Simulation summary

We ran DFT (r2SCAN) on Mg4TiRh5 [P4/mmm] and found that its unscreened Drude plasma frequency ħω_p is 5.18 eV, its minimum Drude plasma frequency over polarization directions is 4.58 eV, its lowest volume plasmon energy Ep is 14.58 eV, its quasi-static Q_LSPR (−ε1/ε2) at 633 nm is 0.21, its percentage of solar radiation absorbed by an opaque slab is 38 % and its daylight transmittance of a 10 nm film is 30 %. We ran DFT (r2SCAN) on Sc₂RhAg [P4/mmm] and found that its unscreened Drude plasma frequency ħω_p is 5.57 eV, its minimum Drude plasma frequency over polarization directions is 4.79 eV, its lowest volume plasmon energy Ep is 12.00 eV, its quasi-static Q_LSPR (−ε1/ε2) at 633 nm is 0.41, its percentage of solar radiation absorbed by an opaque slab is 41 % and its daylight transmittance of a 10 nm film is 50 %. When MgNi₆Ge₆ [P6/mmm] is calculated with DFT (r2SCAN), the unscreened Drude plasma frequency ħω_p is 3.95 eV, the minimum Drude plasma frequency over polarization directions is 3.12 eV, the lowest volume plasmon energy Ep is 18.19 eV, the quasi-static Q_LSPR (−ε1/ε2) at 633 nm is 0.05, the percentage of solar radiation absorbed by an opaque slab is 43 % and the daylight transmittance of a 10 nm film is 26 %. When In2SnBi [P4/mmm] is calculated with r2SCAN+rVV10, the unscreened Drude plasma frequency ħω_p is 8.42 eV, the minimum Drude plasma frequency over polarization directions is 8.20 eV, the lowest volume plasmon energy Ep is 11.81 eV, the quasi-static Q_LSPR (−ε1/ε2) at 633 nm is 0.92, the percentage of solar radiation absorbed by an opaque slab is 18 % and the daylight transmittance of a 10 nm film is 11 %. When LaIrIn₂Te [P4/mmm] is calculated with r2SCAN+rVV10, the unscreened Drude plasma frequency ħω_p is 2.67 eV, the minimum Drude plasma frequency over polarization directions is 2.34 eV, the lowest volume plasmon energy Ep is 10.81 eV, the percentage of solar radiation absorbed by an opaque slab is 62 %, the daylight transmittance of a 10 nm film is 32 % and the energy width ΔE of the hyperbolic window is 0.00 eV. When La₃Mg₂Pd₃ [P6₃/mcm] is calculated with DFT (r2SCAN), the unscreened Drude plasma frequency ħω_p is 2.50 eV, the lowest volume plasmon energy Ep is 10.99 eV, the quasi-static Q_LSPR (−ε1/ε2) at 633 nm is 0.27, the percentage of solar radiation absorbed by an opaque slab is 40 %, the daylight transmittance of a 10 nm film is 31 % and the energy width ΔE of the hyperbolic window is 0.00 eV. We ran DFT (r2SCAN) on Ni₃Sb [Pmmn] and found that its unscreened Drude plasma frequency ħω_p is 5.06 eV, its minimum Drude plasma frequency over polarization directions is 4.26 eV, its lowest volume plasmon energy Ep is 19.02 eV, its quasi-static Q_LSPR (−ε1/ε2) at 633 nm is 0.35, its percentage of solar radiation absorbed by an opaque slab is 42 % and its daylight transmittance of a 10 nm film is 37 %. We ran DFT (r2SCAN) on Mg₂Au₂Ga₃ [C2/m] and found that its unscreened Drude plasma frequency ħω_p is 6.46 eV, its minimum Drude plasma frequency over polarization directions is 5.78 eV, its lowest volume plasmon energy Ep is 12.22 eV, its quasi-static Q_LSPR (−ε1/ε2) at 633 nm is 0.44, its percentage of solar radiation absorbed by an opaque slab is 28 % and its daylight transmittance of a 10 nm film is 17 %. We ran DFT (r2SCAN) on Mg₃IrAg₂ [Cmmm] and found that its unscreened Drude plasma frequency ħω_p is 5.54 eV, its minimum Drude plasma frequency over polarization directions is 5.37 eV, its quasi-static Q_LSPR (−ε1/ε2) at 633 nm is 1.1, its percentage of solar radiation absorbed by an opaque slab is 27 %, its daylight transmittance of a 10 nm film is 35 % and its energy width ΔE of the hyperbolic window is 0.00 eV. We ran DFT (r2SCAN) on Ba2RhPtSn4 [Amm2] and found that its unscreened Drude plasma frequency ħω_p is 4.09 eV, its minimum Drude plasma frequency over polarization directions is 3.17 eV, its lowest volume plasmon energy Ep is 11.75 eV, its percentage of solar radiation absorbed by an opaque slab is 50 %, its daylight transmittance of a 10 nm film is 37 % and its energy width ΔE of the hyperbolic window is 0.00 eV. When Ni₃RuGe₂ [Pmc2₁] is calculated with DFT (r2SCAN), the unscreened Drude plasma frequency ħω_p is 2.05 eV, the minimum Drude plasma frequency over polarization directions is 1.64 eV, the lowest volume plasmon energy Ep is 20.76 eV, the percentage of solar radiation absorbed by an opaque slab is 44 %, the daylight transmittance of a 10 nm film is 23 % and the energy width ΔE of the hyperbolic window is 0.00 eV. When V4AlC2S [P-6m2] is calculated with DFT (r2SCAN), the unscreened Drude plasma frequency ħω_p is 3.83 eV, the minimum Drude plasma frequency over polarization directions is 1.99 eV, the lowest volume plasmon energy Ep is 22.77 eV, the percentage of solar radiation absorbed by an opaque slab is 44 %, the daylight transmittance of a 10 nm film is 24 % and the energy width ΔE of the hyperbolic window is 0.00 eV.